| crystal | space group | theory | real part of the dielectric function at 633 nm | imaginary permittivity ε″ at 633 nm |
|---|---|---|---|---|
| EuRhAl$_{4}$Si$_{2}$ | P4/mmm | r2SCAN | 4.1 | 22 |
| Ca$_{2}$Ir$_{3}$Ge$_{5}$ | Ibam | r2SCAN | 2.2 | 14 |
| Mo$_{2}$CrGe | P4$_{2}$/mmc | r2SCAN | 2.5 | 33 |
| LaYRu | I4mm | r²SCAN+rVV10 | 1.6 | 20 |
| CrGeON | P4/mmm | r2SCAN | -2.4 | 1.9 |
| Ca$_{2}$Cu$_{3}$Ga$_{4}$Al | P-4m2 | r2SCAN | -7.3 | 14 |
| Ca$_{2}$Ag$_{6}$Ga$_{3}$ | P-62m | r2SCAN | -18 | 16 |
| SrLaIn$_{6}$ | P4/mmm | r2SCAN | -22 | 18 |
| SrPdIn$_{2}$Sn | I4mm | r2SCAN | -0.19 | 30 |
| Y$_{2}$TeSe | P6$_{3}$/mmc | r²SCAN+rVV10 | -6.1 | 13 |
| PdPtAuAl | P4mm | r2SCAN | -9.8 | 13 |
| Ba2Pt5P | I4mm | r2SCAN | 6.5 | 20 |
| Sc4SiPTe2 | P2/m | r2SCAN | 5.2 | 13 |
| Y$_{2}$Zn$_{2}$Al$_{3}$ | Cmcm | r2SCAN | 1.4 | 31 |
| Cs$_{3}$In$_{2}$Cl$_{7}$ | I4/mmm | r²SCAN+rVV10 | 1.6 | 0.07 |
| LaHfN$_{2}$ | R-3m | r2SCAN | -1.5 | 2.0 |